r2SCAN+rVV10 run on InCaSr₂N [P4/mmm] finished: Drude plasma frequency = 1.90 eV, r.m.s. Fermi speed = 2.89 ×10⁵ m/s, bulk resistivity × electron mean free path = 42.4 ×10⁻¹⁶ Ω m², ωp,min = 0.75 eV, highest plasma frequency ωp in any direction = 2.27 eV, product of resistivity and electron mean free path along the most favourable axis = 30.7 ×10⁻¹⁶ Ω m²
HSE06+D3(BJ) run on Cu₂Te [Cmcm] (remark: doubtful: it relaxed to a cell whose proportions differ from the given one's by over 8%) finished: calculated bandgap energy = 0.00 eV [expt.: Cu2Te (phase not stated): optical gap = 1.08 eV]
MACE-MPA-0 (machine-learned potential) run on V₁₀ScZr [C2/m] (remark: without LO-TO splitting) finished: ω_max(Γ) = 252 cm^-1
DFT-r2SCAN run on Lu₂CH₂ [P-3m1] finished: Lu 5d orbital occupancy per atom = 1.9, Lu 4f orbital occupancy per atom = 14, occupied Lu 4f band center relative to the Fermi level = -3.90 eV, C 2p orbital occupancy per atom = 3.4, occupied C 2p band center relative to the Fermi level = -1.43 eV, H 1s orbital occupancy per atom = 1.2
DFT-r2SCAN run on Pd₃AuW₂ [Pmm2], under uniaxial strain of +2.4% in the [001] direction finished: softest optical mode frequency at q = 0 (negative if unstable) = 71.64 cm^-1
DFT-HSE06 run on Co3Cr3Te2O16 [Cm] finished: maximum absolute local magnetic moment on Cr (atomic-sphere integration) = 2.19 μ_B, maximum absolute local magnetic moment on O (atomic-sphere integration) = 0.29 μ_B
r2SCAN+rVV10 with dielectric-dependent hybrid r2SCAN band edges run on tetragonal HgCdTe₂(100) [zincblende (110)]/zinc-blende AgI(110) heterojunction, lattice match 2 (remark: not checked against measurements) finished: valence band offset of HgCdTe₂ with respect to AgI = 0.96 eV, conduction band offset of HgCdTe₂ with respect to AgI = -1.51 eV
DFT-r2SCAN run on SnZnCo [Cmcm] finished: Drude plasma frequency = 1.80 eV, r.m.s. Fermi speed = 3.00 ×10⁵ m/s, bulk resistivity × electron mean free path = 48.1 ×10⁻¹⁶ Ω m², ωp,min = 1.66 eV, highest plasma frequency ωp in any direction = 1.96 eV, product of resistivity and electron mean free path along the most favourable axis = 43.7 ×10⁻¹⁶ Ω m²
DFT-HSE06 run on PdLa₂O₄ [Cmce] finished: calculated bandgap energy = 1.37 eV
DFT-r2SCAN run on TiIrPtZn [F-43m] finished: optical dielectric constant (real part, 633 nm) = 4.9, imaginary part of the dielectric constant at a wavelength of 633 nm = 22
DFT-r2SCAN run on ZnAgBa [P6₃/mmc] finished: average Bader volume of Ba = 29.6 Å^3, average Bader volume of Ag = 31.6 Å^3, average Bader volume of Zn = 25.6 Å^3
r2SCAN+rVV10 with HSE06 band edges run on cubic Si(100)/cubic NaCl(100) heterojunction, lattice match 2 finished: valence band offset of Si with respect to NaCl = 3.57 eV, conduction band offset of Si with respect to NaCl = -2.00 eV
r2SCAN+rVV10 run on Cs3PaU2As6 [C2/m] finished: electron effective mass along a = 12 m₀, conduction-band effective mass along b = 13 m₀
HSE06 with spin–orbit coupling run on Sn₃Se₂S₂ [C2/m] finished: intrinsic S at T = 600 K (DOS scattering model) = -711 uV/K, intrinsic S at T = 900 K (DOS scattering model) = -500 uV/K
r2SCAN+rVV10 run on InZnKCl₄ [P2₁/m] finished: shear modulus = 4.8 GPa, tensile modulus = 13.2 GPa, Poisson coefficient = 0.37, mass density = 3.12 g cm⁻³, bulk modulus (K) = 16.2 GPa, universal anisotropy index A^U = 11
DFT-r2SCAN run on V₂UO₈ [Pnma] finished: mean Bader charge on uranium atoms = 3.14 e, mean Bader charge on vanadium atoms = 2.30 e, mean Bader charge on oxygen atoms = -0.97 e
DFT-r2SCAN run on InPd₄Sr₂As₃ [P-4m2] finished: unscreened plasma energy of the conduction electrons = 4.18 eV, smallest principal value of unscreened ħω_p = 3.34 eV, position of the lowest plasmon resonance = 13.02 eV, localized surface plasmon resonance quality factor −ε1/ε2 at 633 nm = 0.67, total solar absorptance of an opaque surface = 40 %, fraction of daylight transmitted by a 10-nm-thick film = 49 %
r2SCAN+rVV10 run on LiNO₂·H₂O [P2₁/c] finished: average Bader volume of Li = 3.2 Å^3, average Bader volume of N = 11.0 Å^3, average Bader volume of H = 1.9 Å^3, average Bader volume of O = 16.5 Å^3
DFT-PBEsol run on Cu2HgBrCl2I [P1], +1.6% biaxial strain in the (001) plane finished: softest optical mode frequency at q = 0 (negative if unstable) = 29.08 cm^-1
DFT-r2SCAN run on Co₃VTi₂ [P4/mmm] finished: worst-axis ρ0λ = 17.6 ×10⁻¹⁶ Ω m², spin polarisation of the current = 45 %
DFT-HSE06 run on CdLi₂SiS₄ [Pmn2₁] finished: calculated minimum direct band gap = 3.90 eV [expt.: band gap = 3.76 eV (orthorhombic)]
r2SCAN+U run on AlFe₃O₆ [Pna2₁] finished: energy gain of noncollinear order over the lowest collinear state = 6.3 meV per magnetic atom, stabilisation energy of non-collinear magnetic order at fixed crystal structure = 7.2 meV per magnetic atom, energy lowering from the most stable planar or collinear to a non-coplanar spin structure = 0.0 meV per magnetic atom, energy gain of the lowest magnetic state found (collinear or noncollinear) over the trial's own order = 6.3 meV per magnetic atom, stabilisation of the most favourable collinear or non-collinear magnetic structure with respect to FM = 212 meV per magnetic atom
DFT-HSE06 run on Al₅ScC₄O [R3m] finished: min[E_CB2(k) − E_CB1(k)] for k near the CBM (HSE06, up to 5 eV) = 0.59 eV, HSE06 limited electron DOS mass = 1.04 m₀
DFT-r2SCAN run on Cs2TeF7 [C2/c] finished: E_f = -2.51 eV atom⁻¹
r2SCAN+rVV10 run on tetragonal Mo₂N(001)/trirutile-type MgTa₂O₆(100) interface finished: shortest nearest-neighbour distance across the interface = 2.01 Å, interfacial dipole shift = -1.43 eV
DFT-r2SCAN run on NbS [P-6m2], under biaxial strain of +0.75% in the (0001) plane finished: a = 3.325 Å, unit-cell parameter c = 3.297 Å, mass density = 6.572 g cm⁻³, mean distance to the closest neighbouring atom = 2.531 Å, minimum distance from Nb to its nearest neighbors = 2.531 Å, longest Nb bond length in the first coordination shell = 2.531 Å [expt.: unstrained NbS (WC type, P-6m2): a = 3.32, c = 3.23 Å (S-poor, in equilibrium with Nb, X-ray powder diffraction)]
DFT-r2SCAN run on PtFe₂ [C2/m] finished: Fe 3d partial density of states at the Fermi level per eV per Fe atom = 0.62, Pt 5d partial density of states at the Fermi level per eV per Pt atom = 0.25
DFT-HSE06 run on LiCu2AsSe4 [I-42m] finished: calculated minimum direct band gap = 0.92 eV, calculated Eg (with SOC) = 0.84 eV, calculated minimum vertical band gap in the presence of SOC = 0.84 eV
DFT-r2SCAN run on Cu₈Pd [I4/mmm] finished: ε″ (interband, 3 eV) = 8.0, ε″ (interband, 5 eV) = 5.8
DFT-r2SCAN run on SnCs₂BrCl₃I₂ [Fmm2], under biaxial strain of +1% in the (100) plane finished: softest optical mode frequency at q = 0 (negative if unstable) = 10.17 cm^-1, average electronic part of the relative permittivity = 3.238, directionally averaged long-wavelength refractive index = 1.799
DFT-r2SCAN run on ZnGeAsP [Cc], temp. 300 K finished: third-order anharmonic force in classically sampled thermal configurations as a percent of the harmonic force = 16, percentage contribution of four-phonon processes to the scattering of heat-carrying phonons = 7, off-diagonal contribution to lattice thermal conductivity in percent = 0.00
DFT-r2SCAN run on CuNaF₂ [R-3m] finished: CBM effective mass = 1.16 m₀